Calculated properties

formula & symmetry & system & method & remark & result \\
\hline
ZrRhBi & F-43m & - & PET-OMat-S+D3(BJ) (machine-learned potential) & - & min. optical phonon freq. at Γ (imag. as negative) 164.6 cm^-1; lattice thermal conductivity (κ$_{xx}$ + κ$_{yy}$ + κ$_{zz}$)/3 at 300 K 13.04 W m⁻¹ K⁻¹; average κ$_L$ at 300 K (isotopically pure) 13.19 W m⁻¹ K⁻¹ \\
SrPdZn2In & Imm2 & - & r²SCAN & - & ρλ along the worst axis 22.4 ×10⁻¹⁶ Ω m² \\
ordered In$_{0.5}$Ga$_{1.5}$O$_3$ & Cm, #8 & - & r²SCAN & - & V/N 11.7 A^3/atom \\
K$_2$Cu$_2$PuSe$_4$ & C2/m, #12 & - & r2SCAN+rVV10 & - & electric field gradient V$_{zz}$ at K -0.79 ×10²¹ V/m²; potassium electric field gradient (EFG) asymmetry parameter 0.14; magnitude of the K quadrupole coupling constant 1.15 MHz; highest K NQR frequency 0.578 MHz; electric field gradient V$_{zz}$ at Cu -0.90 ×10²¹ V/m²; copper electric field gradient (EFG) asymmetry parameter 0.84 \\
SnMoS3Se & C2/m & sheet, 2 layers & r2SCAN+rVV10 & - & energy of cleavage 0.35 J/m^2 \\
CdIn$_2$GeN$_4$ & Pmn2$_1$, #31 & temperature: 300, bands: hse06, carriers: holes, doping: 19 & r2SCAN's bands fitted to HSE06's (with spin-orbit coupling) & - & E$_g$ used (HSE06+SOC) 1.39 eV \\
α-magnesium arsenide & - & excess electron self-trapped as a small polaron & r²SCAN & no self-trapped carrier was found & energy gain upon self-trapping 0.00 eV \\
MgRh4ZnAl2 & P4/mmm & - & r²SCAN & - & C$_{abs}$/V of a small sphere in water (400–700 nm) 20 μm²/μm³; C$_{abs}$/V of a small sphere in water (700–1350 nm) 7.5 μm²/μm³ \\